First-principles data

Formula & Symmetry & Theory & Lowest zone-centre optic mode frequency (negative when imaginary) [cm^-1] \\
\hline
ZnLaPt2Al2 & P-3m1 & HSE06 & 63.44 \\